Simulation summary

Formula & Symmetry & Functional & Formation energy [eV per atom] \\
\hline
trigonal MgBe$_2$BaB$_2$O$_6$F$_2$ & P-3 & DFT-HSE06 & -3.08 \\